crystal & space group & theory & remark & net magnetic moment [μB per formula unit] \\
\hline
HfO4Sn & P2/c & DFT (r2SCAN) & - & 0.00 \\
Cu4GaPu & Cmmm & DFT (r2SCAN) & - & 5.56 \\
C5H8S2 & P2_1/c & r2SCAN+D4 & - & 0.00 \\
Ba4MnO5 & P-1 & r2SCAN+U & - & 0.00 \\
K2MoO4 & P-3m1 & DFT (r2SCAN) & - & 0.00 \\
Mn8O40PdSi15 & P-1 & r2SCAN+U & the magnetic order is undecided & 0.00 \\
Ge3S7Se5Zn6 & Cm & DFT (r2SCAN) & - & 0.00 \\
LaPdY2 & P4/mmm & DFT (r2SCAN) & - & 0.00 \\